Task: estimate the DFT (r2SCAN) result for LaAu6In in Pmm2.
Answer: unscreened plasma energy of free electrons 5.09 eV, least unscreened plasma energy over polarisations 4.39 eV, lowest plasmon 11.26 eV, plasmonic quality −ε1/ε2 at 633 nm 0.96, sunlight absorbed by an opaque piece 31 % and daylight through a 10 nm film 32 %

Task: estimate the DFT (LDA) result for hcp nickel (remark: doubtful).
Answer: net moment 0.62 μB per atom
Experimentally, Ni (Fm-3m) has a saturation moment per atom of 0.6 μB (bulk value).